First-principles data

[r²SCAN] MnTiVSe4 in Cm: band gap pressure coefficient = -7.1 meV/GPa, calculated band gap volume deformation potential = 0.43 eV, calculated V(∂Eg^dir/∂V) = 0.88 eV, normalized volume derivative of the magnetic moment, (V/M)(dM/dV) = 0.35, K = 60.1 GPa
[r2SCAN+rVV10] Li-Nb-Ir-Al compound LiNbIrAl in F-43m: E_f = -0.7 eV per atom
[r²SCAN] Mo2Cr in P-3m1: electronic DOS at the Fermi energy = 0.32 per eV per atom
[r2SCAN+SOC] In-Sn compound InSn in Pmmn (remark: doubtful: it relaxed to a cell whose proportions differ from the given one's by over 8%): volume = 27 Å³/atom
[r²SCAN] La-Ni-In compound LaNi3In6 in Pmmn: occupation n_5d per La atom = 2.3, barycentre of the filled part of the La 5d band referenced to the Fermi energy = -2.31 eV, occupation n_4f per La atom = 0.2, barycentre of the filled part of the La 4f band referenced to the Fermi energy = -1.35 eV, occupation n_3d per Ni atom = 8.9, barycentre of the filled part of the Ni 3d band referenced to the Fermi energy = -1.69 eV
[r²SCAN] Ru-Mo compound Ru4Mo3 in I4/mmm: volume = 15 Å³/atom
[r2SCAN+rVV10 with HSE06 band edges] hexagonal Si3N4(0001)/antifluorite Na2O(111) stack: band offset VBM(Si3N4) − VBM(Na2O) = 1.14 eV, band offset CBM(Si3N4) − CBM(Na2O) = 3.34 eV
[GGA-PBEsol] Au-In-Sn compound AuInSn2 in P4mm: lowest ω_opt(Γ) (< 0 if imaginary) = 38.72 cm^-1